Calculations on Sc2InN2 (space group Pmmn) with PET-MAD, harmonic, at constant volume, on a structure that the potential relaxed and DFT didn't yield a constant-volume heat capacity CV at 298 K (MLIP, harmonic approximation) of 100.0 J/(mol K).
With DFT-PBEsol, we obtain for barium trisulfide (BaS3) (space group Cmcm) a lowest optical phonon frequency at Γ (imaginary shown as negative) of 59.63 cm⁻¹, an orientation-averaged linear thermal expansion coefficient αL(300 K) of 22.61 ×10⁻⁶ K⁻¹, a Grüneisen parameter at room temperature of 1.184, an isobaric heat capacity at room temperature of 93.28 J/(mol K) and a S_298.15 of 142.12 J/(mol K).
Calculations on Sr3Au2Al4 (space group C2/m) with DFT (r2SCAN) yield an energy above the convex hull of 39 meV/atom, an energy of cohesion of 3.47 eV/atom, a total DOS at the Fermi energy of 0.48 per eV per atom, a γ_bare of 10.26 mJ/(mol K²), a ρ of 5.40 g cm⁻³ and a formation energy with SOC of -0.534 eV/atom.
With PBEsol+DMFT, we obtain for ZrTiFeAl3 (space group R3m) an electronic specific heat coefficient of 28.512 mJ/(mol K²).
With DFT-PBEsol, we obtain for LaRhH6 (space group R-3m) a S_298.15 of 106.40 J/(mol K).
Calculations on amorphous Co63B27W10 with DFT (r2SCAN) (remark: a learned potential made the glass) yield a phonon contribution to the entropy at room temperature of 2.93 k_B per atom and a vibrational zero-point energy of 52.2 meV/atom.
With PBEsol+DMFT, we obtain for HoFe3B2 (space group P6/mmm) an electronic specific heat coefficient of 40.188 mJ/(mol K²).
Calculations on Cu71Zr29 amorphous alloy (at.%) with DFT (r2SCAN) (remark: a learned potential made the glass) yield a phonon contribution to the entropy at room temperature of 4.32 k_B per atom and a vibrational zero-point energy of 28.4 meV/atom.
Calculations on MgPd4P2 (space group Cmmm) with DFT (r2SCAN) yield an energy above the convex hull of 35 meV/atom, an energy of cohesion of 4.14 eV/atom, a total DOS at the Fermi energy of 0.33 per eV per atom, a γ_bare of 5.39 mJ/(mol K²) and a ρ of 7.85 g cm⁻³.
With DFT (r2SCAN), we obtain for ScRu3B4 (space group Cmcm) an energy above the convex hull of 53 meV/atom, an energy of cohesion of 6.51 eV/atom, a total DOS at the Fermi energy of 0.31 per eV per atom, a γ_bare of 5.92 mJ/(mol K²) and a ρ of 7.76 g cm⁻³.
Calculations on Ti2MnAg (space group P4/mmm) with DFT (r2SCAN) yield an energy above the convex hull of 33 meV/atom, an energy of cohesion of 3.92 eV/atom, a total DOS at the Fermi energy of 0.65 per eV per atom, a γ_bare of 6.16 mJ/(mol K²) and a ρ of 7.09 g cm⁻³.
Calculations on Au2CoSn (space group F-43m) with PBEsol+DMFT yield an electronic specific heat coefficient of 29.472 mJ/(mol K²).
Calculations on ScNiAl2 (space group Cmcm) with PBEsol+DMFT yield an electronic specific heat coefficient of 4.456 mJ/(mol K²).
Calculations on triclinic ruthenium tetraphosphide (RuP4) with DFT (r2SCAN) yield a CV at 50 K of 7.5 J/(mol K), a CV at 100 K of 35.0 J/(mol K), a CV at 200 K of 80.0 J/(mol K), a CV at 298 K of 100.5 J/(mol K), a CV at 600 K of 118.0 J/(mol K) and a CV at 1000 K of 122.0 J/(mol K).
Calculations on AuAlTe2 (space group Ibam) with r2SCAN+rVV10 yield a CV at 50 K of 47.2 J/(mol K), a CV at 100 K of 70.4 J/(mol K), a CV at 200 K of 88.8 J/(mol K), a CV at 298 K of 94.4 J/(mol K), a CV at 600 K of 98.4 J/(mol K) and a CV at 1000 K of 99.2 J/(mol K).
Calculations on ordered IrSn0.25Si0.75 (space group Pm) with DFT (r2SCAN) yield an energy above the convex hull of 105 meV/atom, an energy of cohesion of 6.25 eV/atom, a total DOS at the Fermi energy of 0.48 per eV per atom, a γ_bare of 2.26 mJ/(mol K²), a ρ of 12.97 g cm⁻³ and a formation energy with SOC of -0.505 eV/atom.
With DFT (r2SCAN), we obtain for Sr2Ir4ZnSb3 (space group P-4m2) an energy above the convex hull of 27 meV/atom, an energy of cohesion of 4.68 eV/atom, a total DOS at the Fermi energy of 0.57 per eV per atom, a γ_bare of 13.5 mJ/(mol K²), a ρ of 10.81 g cm⁻³ and a formation energy with SOC of -0.540 eV/atom.
Calculations on Ti6CoSe2 (10-10) (space group P-62m) (5.9 Å film) with PBEsol+DMFT yield an electronic specific heat coefficient of 46.305 mJ/(mol K²).
With r2SCAN, quasi-harmonic to first order, at constant pressure, with the electrons' part, if any, we obtain for ScVCrGa (space group F-43m) a r2SCAN-calculated heat capacity Cp at room temperature of 99.2 J/(mol K).
Calculations on MgMn3Pd12 (space group P4/mmm) with DFT (r2SCAN) yield an energy above the convex hull of 4 meV/atom, an energy of cohesion of 4.17 eV/atom, a total DOS at the Fermi energy of 0.86 per eV per atom, a γ_bare of 32.5 mJ/(mol K²) and a ρ of 10.19 g cm⁻³.
Calculations on ordered Sr0.5Ca0.5F2 (space group I4_1/amd) with DFT (r2SCAN) yield a CV at 50 K of 9.6 J/(mol K), a CV at 100 K of 33.3 J/(mol K), a CV at 200 K of 58.5 J/(mol K), a CV at 298 K of 66.6 J/(mol K), a CV at 600 K of 72.6 J/(mol K) and a CV at 1000 K of 74.1 J/(mol K).
Calculations on YCuMgSe3 (space group P2_1/m) with DFT (r2SCAN) yield a phonon contribution to the entropy (T = 50 K) of 24.0 J/(mol K), a phonon contribution to the entropy (T = 100 K) of 78.0 J/(mol K), a phonon contribution to the entropy (T = 200 K) of 162.6 J/(mol K), a phonon contribution to the entropy (T = 298 K) of 218.4 J/(mol K), a phonon contribution to the entropy (T = 600 K) of 320.4 J/(mol K) and a phonon contribution to the entropy (T = 1000 K) of 396.0 J/(mol K).
Calculations on CoPd6Zn5 (space group Immm) with DFT (r2SCAN) yield an energy above the convex hull of 30 meV/atom, an energy of cohesion of 3.55 eV/atom, a total DOS at the Fermi energy of 0.25 per eV per atom, a γ_bare of 7.1 mJ/(mol K²) and a ρ of 10.22 g cm⁻³.
With r2SCAN+rVV10, harmonic, at constant volume, we obtain for Sc2GeTe (space group R-3m) (element: Ge) a harmonic heat capacity CV at 298 K (r2SCAN) of 94.0 J/(mol K).
With PBEsol+DMFT, we obtain for the (110) surface of LiNi2Si (space group Fm-3m) (3.9 Å film) an electronic specific heat coefficient of 4.516 mJ/(mol K²).
With r2SCAN+rVV10, we obtain for CuTeSe3 (space group P-1) an energy above the convex hull of 139 meV/atom, an energy of cohesion of 2.90 eV/atom, a total DOS at the Fermi energy of 0.36 per eV per atom, a γ_bare of 4.20 mJ/(mol K²), a ρ of 5.24 g cm⁻³ and a formation energy with SOC of 0.045 eV/atom.
With DFT (r2SCAN), we obtain for W5Mo7 (space group P2/m) an energy above the convex hull of 7 meV/atom, an energy of cohesion of 6.60 eV/atom, a total DOS at the Fermi energy of 0.51 per eV per atom, a γ_bare of 14.3 mJ/(mol K²), a ρ of 13.97 g cm⁻³ and a formation energy with SOC of 0.008 eV/atom.
Calculations on ZrSiC2 (space group P6_3mc) with PET-OMAD-S (machine-learned potential) yield a S_298.15 of 64.96 J/(mol K).
Calculations on Ca2Mn9O13 (space group P-1) with r2SCAN+U yield an energy above the convex hull of 40 meV/atom, a total DOS at the Fermi energy of 0.11 per eV per atom, a γ_bare of 6.5 mJ/(mol K²) and a ρ of 4.84 g cm⁻³.
Calculations on Ti2VGe (space group P4/mmm) with DFT (r2SCAN) yield an energy above the convex hull of 117 meV/atom, an energy of cohesion of 4.87 eV/atom, a total DOS at the Fermi energy of 0.59 per eV per atom, a γ_bare of 5.60 mJ/(mol K²) and a ρ of 5.87 g cm⁻³.
Calculations on VFeNi2 (space group P4/mmm) (+1% biaxial strain in the (001) plane) with PBEsol+DMFT yield an electronic specific heat coefficient of 22.896 mJ/(mol K²).
With DFT (r2SCAN), we obtain for Sr3Pt2Cu4 (space group C2/m) an energy above the convex hull of 55 meV/atom, an energy of cohesion of 3.99 eV/atom, a total DOS at the Fermi energy of 0.32 per eV per atom, a γ_bare of 6.75 mJ/(mol K²), a ρ of 7.55 g cm⁻³ and a formation energy with SOC of -0.370 eV/atom.